First-principles data

Zr3V3Ir2 intermetallic in Pmm2, orthorhombic
functional: PET-MAD-S 1.6 (machine-learned potential)
cell volume: 133.8 Å³
number of formula units Z: 1
volume per atom: 16.73 Å³

Sc5P4Se in I4/m, tetragonal
functional: PET-OMat-S (machine-learned potential)
cell volume: 382.5 Å³
number of formula units Z: 2
volume per atom: 19.13 Å³

Mg4Pd6SbAs in C2/m
functional: DFT-PBEsol
cell volume (24 atoms): 380.4 Å³

Fe in Fm-3m
functional: DFT (LDA)
cell volume (4 atoms): 38.50 Å³
volume per atom: 9.624 Å³

CsRb2Au3 intermetallic in P4/mmm, tetragonal
functional: DFT-r2SCAN
cell volume: 215.6 Å³
number of atoms in the cell: 6

zinc aluminum oxide Zn15Al4O20 in I-4, tetragonal
functional: DFT-r2SCAN
cell volume: 925.1 Å³
number of atoms in the cell: 78

potassium thorium tin sulfide K2ThSnS4 in P2/m, monoclinic
functional: rev-vdW-DF2
cell volume (8 atoms): 221.6 Å³

Ru2CuAg intermetallic in Pmmm, orthorhombic
functional: DFT (LDA)
cell volume (4 atoms): 54.00 Å³

In2AlGaP3As in Amm2
functional: DFT-r2SCAN
cell volume: 376.3 Å³
number of atoms in the cell: 16

strontium silver magnesium phosphide Sr3Ag2Mg2P4 in P-3m1, trigonal
functional: CAM-B3LYP
cell volume (Z = 1): 259.1 Å³

IrSiGe in Pmn21, orthorhombic
functional: OFR2
cell volume (6 atoms): 97.32 Å³
volume per atom: 16.22 Å³

LiClO4 in Pnma, orthorhombic
functional: BEEF-vdW
cell volume: 307.2 Å³
number of atoms in the cell: 24